Simulation summary

formula	space group	functional	remark	total spin moment [μB/formula unit]
TlOH·H2O	Cmc21	rev-vdW-DF2	-	0.00
monoclinic K2Na3N15	No. 12	r²SCAN+rVV10	-	0.00
L10 FePd	P4/mmm	DFT (r2SCAN)	-	3.49
monoclinic Zn2Na2Se3	No. 15	DFT (r2SCAN)	-	0.00
VTaO4	Cmc21	HSE03	-	0.00
trigonal GeVCSn	No. 156	DFT (PBEsol)	another spin order may be lower	1.28
triclinic ReLi3O5	No. 2	DFT (PBE)	-	0.00
Magnéli phase Ti9O17	-	DFT (r2SCAN)	the magnetic order is undecided	1.00
cubic ScAgRb2Cl6	No. 225	r²SCAN+rVV10	-	0.00
tetragonal Co4Fe	No. 139	DFT (PBE)	-	9.09
rhombohedral TaRbF6	No. 148	DFT (r2SCAN)	-	0.00
NaMn2CrO6	C2/m	r²SCAN+rVV10	the magnetic order is undecided	3.0
monoclinic Ga2Mg3N4	No. 12	DFT (r2SCAN)	-	0.00
tetragonal CrCsF3	No. 127	r²SCAN+U	-	0.00
orthorhombic FeBa2O4	No. 62	r²SCAN+U	-	0.00
monoclinic Bi3Se4Br	No. 12	r²SCAN+rVV10	-	0.00
rhombohedral NiCoW2Si2	No. 166	DFT (LDA)	another spin order may be lower	1.31
triclinic Ni3As2O8	No. 2	r²SCAN+rVV10	other calculations of this phase find no net moment	4.00
monoclinic BiYBa2O6	No. 12	r²SCAN+rVV10	-	0.00
hexagonal Fe2Mn3Ge3	No. 193	DFT (PBEsol)	-	11.73
cubic IrFe7	No. 229	DFT (r2SCAN)	-	19.96
BaNi2Al9	P6/mmm	DFT (r2SCAN)	-	0.00
tetragonal InAg2F6	No. 136	DFT (r2SCAN)	-	1.00
tetragonal Ni2Na4Rb2O5	No. 136	DFT (r2SCAN)	-	0.00